1. Bi3Co3Nb2Mg in Cc, no. 9: r2SCAN mean atoms-in-molecules (AIM) basin volume for Mg 6.1 Å³, mean atoms-in-molecules (AIM) basin volume for Nb 16.1 Å³, mean atoms-in-molecules (AIM) basin volume for Co 16.0 Å³, mean atoms-in-molecules (AIM) basin volume for Bi 27.2 Å³
2. CuAg2I3 in Cmc2_1, no. 36: r²SCAN+rVV10 mean atoms-in-molecules (AIM) basin volume for Ag 25.0 Å³, mean atoms-in-molecules (AIM) basin volume for Cu 16.7 Å³, mean atoms-in-molecules (AIM) basin volume for I 41.1 Å³
3. Cu2NiLa in R3m, no. 160: r2SCAN mean atoms-in-molecules (AIM) basin volume for La 23.1 Å³, mean atoms-in-molecules (AIM) basin volume for Ni 16.4 Å³, mean atoms-in-molecules (AIM) basin volume for Cu 16.1 Å³
4. AlPd14Mn in P4/mmm, no. 123: r2SCAN mean atoms-in-molecules (AIM) basin volume for Mn 10.6 Å³, mean atoms-in-molecules (AIM) basin volume for Pd 15.7 Å³, mean atoms-in-molecules (AIM) basin volume for Al 6.8 Å³
5. Pu2AgCsS4 in Cmcm, no. 63: r²SCAN+rVV10 mean atoms-in-molecules (AIM) basin volume for Cs 33.8 Å³, mean atoms-in-molecules (AIM) basin volume for Ag 19.2 Å³, mean atoms-in-molecules (AIM) basin volume for Pu 21.1 Å³, mean atoms-in-molecules (AIM) basin volume for S 28.7 Å³
6. SrAt2·2H2O in C2/c: r2SCAN mean atoms-in-molecules (AIM) basin volume for Sr 20.0 Å³, mean atoms-in-molecules (AIM) basin volume for O 16.9 Å³, mean atoms-in-molecules (AIM) basin volume for H 2.5 Å³, mean atoms-in-molecules (AIM) basin volume for At 51.2 Å³
7. Mo8W3Ta in Immm, no. 71: r2SCAN mean atoms-in-molecules (AIM) basin volume for Ta 14.6 Å³, mean atoms-in-molecules (AIM) basin volume for W 17.0 Å³, mean atoms-in-molecules (AIM) basin volume for Mo 15.6 Å³
8. HoCaKBr6 in P-31c, no. 163: r²SCAN+rVV10 mean atoms-in-molecules (AIM) basin volume for K 22.2 Å³, mean atoms-in-molecules (AIM) basin volume for Ca 13.7 Å³, mean atoms-in-molecules (AIM) basin volume for Ho 15.5 Å³, mean atoms-in-molecules (AIM) basin volume for Br 43.0 Å³
9. Rb4GeBr6 in R-3c, no. 167: r²SCAN+rVV10 mean atoms-in-molecules (AIM) basin volume for Rb 28.5 Å³, mean atoms-in-molecules (AIM) basin volume for Ge 17.9 Å³, mean atoms-in-molecules (AIM) basin volume for Br 41.3 Å³
10. Zn2Pt4La2Sr3 in P-3m1, no. 164: r²SCAN+rVV10 mean atoms-in-molecules (AIM) basin volume for Sr 19.0 Å³, mean atoms-in-molecules (AIM) basin volume for La 32.0 Å³, mean atoms-in-molecules (AIM) basin volume for Pt 34.9 Å³, mean atoms-in-molecules (AIM) basin volume for Zn 18.0 Å³
11. huntite-type TmAl3B4O12: r2SCAN mean atoms-in-molecules (AIM) basin volume for Tm 12.4 Å³, mean atoms-in-molecules (AIM) basin volume for Al 3.2 Å³, mean atoms-in-molecules (AIM) basin volume for B 1.4 Å³, mean atoms-in-molecules (AIM) basin volume for O 12.5 Å³
12. MnNbTi3 in C2/m, no. 12: r2SCAN mean atoms-in-molecules (AIM) basin volume for Ti 12.3 Å³, mean atoms-in-molecules (AIM) basin volume for Nb 23.1 Å³, mean atoms-in-molecules (AIM) basin volume for Mn 18.7 Å³
13. FeMn3N in Pm-3m, no. 221: r2SCAN mean atoms-in-molecules (AIM) basin volume for Mn 11.7 Å³, mean atoms-in-molecules (AIM) basin volume for Fe 15.5 Å³, mean atoms-in-molecules (AIM) basin volume for N 9.2 Å³
14. Tl3GeTe3 in P-1, no. 2: r²SCAN+rVV10 mean atoms-in-molecules (AIM) basin volume for Tl 31.9 Å³, mean atoms-in-molecules (AIM) basin volume for Ge 18.9 Å³, mean atoms-in-molecules (AIM) basin volume for Te 40.6 Å³
15. VAg2LiS4 in I-42m, no. 121: r2SCAN mean atoms-in-molecules (AIM) basin volume for Li 4.0 Å³, mean atoms-in-molecules (AIM) basin volume for Ag 21.7 Å³, mean atoms-in-molecules (AIM) basin volume for V 10.0 Å³, mean atoms-in-molecules (AIM) basin volume for S 29.1 Å³
16. Pt7Sr3Si2 in R-3m, no. 166: r2SCAN mean atoms-in-molecules (AIM) basin volume for Sr 17.3 Å³, mean atoms-in-molecules (AIM) basin volume for Pt 22.6 Å³, mean atoms-in-molecules (AIM) basin volume for Si 8.9 Å³
17. Pt2La5Si2 in Cmce, no. 64: r2SCAN mean atoms-in-molecules (AIM) basin volume for La 23.7 Å³, mean atoms-in-molecules (AIM) basin volume for Pt 34.1 Å³, mean atoms-in-molecules (AIM) basin volume for Si 29.5 Å³
18. WTeSe3I in P-1: r²SCAN+rVV10 mean atoms-in-molecules (AIM) basin volume for W 13.9 Å³, mean atoms-in-molecules (AIM) basin volume for Te 33.1 Å³, mean atoms-in-molecules (AIM) basin volume for Se 26.8 Å³, mean atoms-in-molecules (AIM) basin volume for I 42.1 Å³
19. Sn3Ru4Mg in I4/mmm, no. 139: r2SCAN mean atoms-in-molecules (AIM) basin volume for Mg 5.1 Å³, mean atoms-in-molecules (AIM) basin volume for Ru 18.9 Å³, mean atoms-in-molecules (AIM) basin volume for Sn 15.6 Å³
20. Sr3Al2Sb4 in C2/m: r²SCAN+rVV10 mean atoms-in-molecules (AIM) basin volume for Sr 21.2 Å³, mean atoms-in-molecules (AIM) basin volume for Al 12.0 Å³, mean atoms-in-molecules (AIM) basin volume for Sb 48.7 Å³
21. Sn3Pt4La2Ge in P-4m2, no. 115: r2SCAN mean atoms-in-molecules (AIM) basin volume for La 22.6 Å³, mean atoms-in-molecules (AIM) basin volume for Pt 24.9 Å³, mean atoms-in-molecules (AIM) basin volume for Sn 19.3 Å³, mean atoms-in-molecules (AIM) basin volume for Ge 17.5 Å³
22. Sc3GeC in Pm-3m: r2SCAN mean atoms-in-molecules (AIM) basin volume for Sc 11.5 Å³, mean atoms-in-molecules (AIM) basin volume for Ge 35.7 Å³, mean atoms-in-molecules (AIM) basin volume for C 16.9 Å³
23. Pb3Zr5Se in P6_3/mcm, no. 193: r2SCAN mean atoms-in-molecules (AIM) basin volume for Zr 17.3 Å³, mean atoms-in-molecules (AIM) basin volume for Pb 30.8 Å³, mean atoms-in-molecules (AIM) basin volume for Se 22.5 Å³
24. VIr6Al5 in Immm: r2SCAN mean atoms-in-molecules (AIM) basin volume for V 8.9 Å³, mean atoms-in-molecules (AIM) basin volume for Ir 22.1 Å³, mean atoms-in-molecules (AIM) basin volume for Al 4.2 Å³